First-principles data

According to DFT-HSE06, the point defect Zn_Ga (site 1 of 3) in Ga3AlP2Sb2 [R3m, no. 160] (1-in-12 replacement) has an electronic density of states near the Fermi level (within about 0.4 eV) of 0.094 states/eV per atom. According to DFT-r2SCAN, the (11-20) surface of ScSe [P63/mmc] (7.5 Å film) has an electronic density of states near the Fermi level (within about 0.4 eV) of 0.727 states/eV per atom. According to BEEF-vdW, the neutral point defect V_N (site 4 of 4) in TiW4CN4 [Amm2, no. 38] (50 atoms per supercell) has an electronic density of states near the Fermi level (within about 0.4 eV) of 0.398 states/eV per atom. At the DFT (LDA) level, PtAu [P4/mmm] (1 + 1 superlattice) shows an electronic density of states near the Fermi level (within about 0.4 eV) of 0.945 states/eV per atom. At the DFT-PBEsol level, ordered Ta3Al0.5Ga0.5 [P-4m2, no. 115] shows an electronic density of states near the Fermi level (within about 0.4 eV) of 1.141 states/eV per atom. According to OFR2, the neutral point defect V_As (site 2 of 2) in Ga5NAs4 [Imm2, no. 44] (30 atoms per supercell) has an electronic density of states near the Fermi level (within about 0.4 eV) of 0.114 states/eV per atom. According to DFT-r2SCAN, In2GeO [Fdd2, no. 43] (remark: doubtful: the average over energy may be far from the value at the Fermi level itself, and can even change the other way) has an electronic density of states near the Fermi level (within about 0.4 eV) of 0.124 states/eV per atom. At the AM05 level, Bi substituting for Ge in Pd2Ge [I4/mmm] (1 in 8) shows an electronic density of states near the Fermi level (within about 0.4 eV) of 0.380 states/eV per atom. At the rMS-RPBEl level, CaPd2GeSi [I4mm, no. 107] shows an electronic density of states near the Fermi level (within about 0.4 eV) of 0.502 states/eV per atom. At the HISS level, the neutral point defect V_O (site 1 of 4) in Ag3As2O8 [P-1, no. 2] (26 atoms per supercell) shows an electronic density of states near the Fermi level (within about 0.4 eV) of 0.203 states/eV per atom. At the DFT-HSE06 level, a neutral Pt-on-Mg antisite (site 1 of 2) in Mg4Pt5Al [P4/mmm] (40-atom cell) shows an electronic density of states near the Fermi level (within about 0.4 eV) of 0.237 states/eV per atom. According to DFT (LDA), Y5Ge3 [P63/mcm, no. 193] has an electronic density of states near the Fermi level (within about 0.4 eV) of 0.637 states/eV per atom. At the HSE12s level, TiRu5 [Amm2, no. 38] shows an electronic density of states near the Fermi level (within about 0.4 eV) of 0.874 states/eV per atom. At the r2SCAN+SOC level, PtAu2 [P-3m1, no. 164] shows an electronic density of states near the Fermi level (within about 0.4 eV) of 0.408 states/eV per atom. At the DFT-PBEsol level, the point defect W_Ta in TaNb2Rh3 [P4/mmm, no. 123] (1-in-4 replacement) shows an electronic density of states near the Fermi level (within about 0.4 eV) of 0.773 states/eV per atom. At the DFT-r2SCAN level, the point defect Pd_Co in ScZrRuCo [F-43m, no. 216] (1-in-8 replacement) shows an electronic density of states near the Fermi level (within about 0.4 eV) of 0.398 states/eV per atom, a DOS spin polarization near EF of 18.40 %, a total spin moment per cell of 4.075 μB and a largest local spin magnetic moment μ_spin of 1.352 μB.